Simulation summary

thallium hexafluoroantimonate (TlSbF6) in C2/m, No. 12 by PBEsol -> unit cell volume (16 atoms) 309.1 Å³
F6FeIn in R-3, No. 148 by HSE06 (remark: not the ground state) -> unit cell volume (hexagonal axes) 358.3 Å³, number of formula units Z 3
HfPdGe in F-43m by r²SCAN+rVV10 -> unit cell volume (12 atoms) 224.8 Å³
wurtzite AlP in P63mc by PBEsol -> unit cell volume 81.87 Å³, number of atoms in the cell 4
CsF6KPb in P312, No. 149 by SevenNet-l3i5 (machine-learned potential) -> unit cell volume (9 atoms) 224.0 Å³
AlGa2Ir2NiTi3 in Amm2, No. 38 by HSE06 -> unit cell volume 261.0 Å³, number of formula units Z 2
Mg4GaSn in P4/mmm by r2SCAN -> unit cell volume (Z = 1) 143.7 Å³
LaY2O4 in Cmcm by r2SCAN -> unit cell volume 414.7 Å³, number of formula units Z 4, volume per atom 14.81 Å³
AgAl5S8 in F-43m, No. 216 by RPBE -> unit cell volume (Z = 4) 1086 Å³
Ni3Sc in Pm-3m, No. 221 by r²SCAN+rVV10 -> unit cell volume (4 atoms) 49.00 Å³, volume per atom 12.25 Å³
dimanganese phosphide (Mn2P) in P-62m, No. 189 by RPBE -> unit cell volume 108.3 Å³, number of formula units Z 3
Au3Cu3InSn5 in P3m1, No. 156 by PBEsol -> unit cell volume 243.2 Å³, number of atoms in the cell 12
LaCu3O4 in Pm-3n by SevenNet-0 (machine-learned potential) -> unit cell volume 193.7 Å³, number of atoms in the cell 16
OsO2 in P42/mnm by optB86b-vdW -> unit cell volume 64.38 Å³, number of atoms in the cell 6
Nb2Ru3Ti in P4/mmm, No. 123 by HSEsol -> unit cell volume 88.60 Å³, number of formula units Z 1
orthorhombic bismuth metasilicate in Cmc21, No. 36 by HSE06 -> unit cell volume (Z = 4) 449.8 Å³
Al3Co4Ta in I4/mmm, No. 139 by SevenNet-l3i5 (machine-learned potential) -> unit cell volume (16 atoms) 200.1 Å³, volume per atom 12.50 Å³
Al2CoCrIr2V2 in P-4m2, No. 115 by r2SCAN -> unit cell volume 104.7 Å³, number of atoms in the cell 8
lithium indium diselenide (LiInSe2) in P-4m2, No. 115 by r²SCAN+rVV10 -> unit cell volume (4 atoms) 102.7 Å³
Y6CAs2S3 in C2/m by r2SCAN -> unit cell volume 522.5 Å³, number of atoms in the cell 24
F6InK3 in I4/m, No. 87 by PET-MAD-S 1.6+D3(BJ) (machine-learned potential) -> unit cell volume 349.0 Å³, number of formula units Z 2, volume per atom 17.45 Å³
Ca2Ti in P2/c, No. 13 by optB86b-vdW -> unit cell volume 178.4 Å³, number of atoms in the cell 6
AlPt8 in I4/mmm, No. 139 by EAM (force field) -> unit cell volume 270.7 Å³, number of formula units Z 2
TiGeSi in F222 by PET-OMat-S (machine-learned potential) -> unit cell volume 363.9 Å³, number of formula units Z 8
Cr2O3F in P21 by r²SCAN+U -> unit cell volume (12 atoms) 119.4 Å³
Ge2HoMn2 in I4/mmm, No. 139 by r2SCAN -> unit cell volume (10 atoms) 178.5 Å³, volume per atom 17.85 Å³
Au3Ta in Pmmn, No. 59 by PBEsol -> unit cell volume 135.2 Å³, number of atoms in the cell 8
AsTe2 in C2/m by PBEsol -> unit cell volume (12 atoms) 350.1 Å³, volume per atom 29.17 Å³
C13H9NSe in P212121, No. 19 by r²SCAN+D3(BJ) -> unit cell volume (96 atoms) 1006 Å³
Mo3Se2Te6Ti in P3m1, No. 156 by r²SCAN+rVV10 -> unit cell volume (12 atoms) 299.1 Å³
InGaSe3 in Cc by PBEsol -> unit cell volume (20 atoms) 532.4 Å³
BiGaLa4N in Cmcm, No. 63 by r²SCAN+rVV10 -> unit cell volume 822.9 Å³, number of formula units Z 4, volume per atom 29.39 Å³